## amorphous Ti50Bi45Ge5 oxide
r2SCAN+rVV10 results
remark: a learned potential made the glass
S_vib(300 K): 2.69 k_B per atom
zero point energy E_ZP: 64.0 meV per atom

## glassy Hf-Sc-Si-O-N (cation ratio Hf:Sc:Si = 82:12:6, N/(N+O) = 0.3)
r2SCAN+rVV10 results
remark: a learned potential made the glass
S_vib(300 K): 2.42 k_B per atom
zero point energy E_ZP: 69.6 meV per atom

## amorphous As44In18S38
r2SCAN+rVV10 results
remark: a learned potential made the glass
S_vib(300 K): 4.26 k_B per atom
zero point energy E_ZP: 32.7 meV per atom

## glassy SiN (atomic ratio Si:N = 56:44, 2.637 g/cm3)
r2SCAN+rVV10 results
remark: a learned potential made the glass
S_vib(300 K): 1.49 k_B per atom
zero point energy E_ZP: 96.2 meV per atom

## glassy ZrAlSiOx (Zr:Al:Si = 75:13:12)
r2SCAN+rVV10 results
remark: a learned potential made the glass
S_vib(300 K): 2.09 k_B per atom
zero point energy E_ZP: 75.2 meV per atom

## melt-quenched amorphous Fe–Co–B (51 at.% Fe, 17 at.% Co and 32 at.% B)
r²SCAN results
remark: a learned potential made the glass
S_vib(300 K): 2.63 k_B per atom
zero point energy E_ZP: 56.4 meV per atom

## glassy Ga–Te (11 at.% Ga and 89 at.% Te)
r2SCAN+rVV10 results
remark: a learned potential made the glass
S_vib(300 K): 6.04 k_B per atom
zero point energy E_ZP: 17.6 meV per atom

## glassy NbWTaOx (Nb:W:Ta = 36:36:28)
r2SCAN+rVV10 results
remark: a learned potential made the glass; the cells have voids
S_vib(300 K): 2.50 k_B per atom
zero point energy E_ZP: 73.0 meV per atom

## amorphous Bi63Al24Zn13 oxide
r2SCAN+rVV10 results
remark: a learned potential made the glass
S_vib(300 K): 3.04 k_B per atom
zero point energy E_ZP: 59.4 meV per atom

## glassy Ge–As–S (21 at.% Ge, 21 at.% As and 58 at.% S)
r2SCAN+rVV10 results
remark: a learned potential made the glass
S_vib(300 K): 3.85 k_B per atom
zero point energy E_ZP: 40.0 meV per atom

## glassy LaTiOx (La:Ti = 59:41)
r2SCAN+rVV10 results
remark: a learned potential made the glass
S_vib(300 K): 2.68 k_B per atom
zero point energy E_ZP: 61.1 meV per atom

## amorphous Ga38Bi36Te26 oxide
r2SCAN+rVV10 results
remark: a learned potential made the glass
S_vib(300 K): 2.96 k_B per atom
zero point energy E_ZP: 60.3 meV per atom

## glassy silicon phosphorus oxide (P/(Si+P) = 0.11)
r2SCAN+rVV10 results
remark: a learned potential made the glass
S_vib(300 K): 1.70 k_B per atom
zero point energy E_ZP: 105 meV per atom

## glassy Ge–Sb–S (30 at.% Ge, 33 at.% Sb and 37 at.% S)
r2SCAN+rVV10 results
remark: a learned potential made the glass
S_vib(300 K): 4.51 k_B per atom
zero point energy E_ZP: 30.9 meV per atom

## glassy Si-Y-Mg-Al-O-N (cation ratio Si:Y:Mg:Al = 52:21:17:10, N/(N+O) = 0.2)
r2SCAN+rVV10 results
remark: a learned potential made the glass
S_vib(300 K): 1.82 k_B per atom
zero point energy E_ZP: 91.0 meV per atom

## glassy hafnium titanium silicon oxide (Hf₀.₇₇Ti₀.₁₃Si₀.₁O₂)
r2SCAN+rVV10 results
remark: a learned potential made the glass
S_vib(300 K): 2.32 k_B per atom
zero point energy E_ZP: 72.2 meV per atom

## glassy TaYSiOx (Ta:Y:Si = 52:37:11)
r2SCAN+rVV10 results
remark: a learned potential made the glass
S_vib(300 K): 2.39 k_B per atom
zero point energy E_ZP: 71.9 meV per atom

## amorphous Si62Ca23B15 oxide
r2SCAN+rVV10 results
remark: a learned potential made the glass
S_vib(300 K): 1.86 k_B per atom
zero point energy E_ZP: 99.7 meV per atom

## glassy GeAsSbTe (atomic ratio Ge:As:Sb:Te = 20:30:20:30)
r2SCAN+rVV10 results
remark: a learned potential made the glass
S_vib(300 K): 5.24 k_B per atom
zero point energy E_ZP: 23.2 meV per atom

## glassy indium aluminum oxide (In₀.₆₁Al₀.₃₉O₁.₅)
r2SCAN+rVV10 results
remark: a learned potential made the glass
S_vib(300 K): 2.29 k_B per atom
zero point energy E_ZP: 72.0 meV per atom

## glassy HfZrAlOx (Hf:Zr:Al = 54:33:13)
r2SCAN+rVV10 results
remark: a learned potential made the glass
S_vib(300 K): 2.29 k_B per atom
zero point energy E_ZP: 70.3 meV per atom

## melt-quenched amorphous Ti–Ni (64 at.% Ti and 36 at.% Ni)
r²SCAN results
remark: a learned potential made the glass
S_vib(300 K): 3.73 k_B per atom
zero point energy E_ZP: 34.5 meV per atom

## amorphous Al59Ti29Zr12 oxide
r2SCAN+rVV10 results
remark: a learned potential made the glass
S_vib(300 K): 1.78 k_B per atom
zero point energy E_ZP: 83.3 meV per atom

## glassy Sb–Se–S (26 at.% Sb, 37 at.% Se and 37 at.% S)
r2SCAN+rVV10 results
remark: a learned potential made the glass
S_vib(300 K): 4.83 k_B per atom
zero point energy E_ZP: 28.9 meV per atom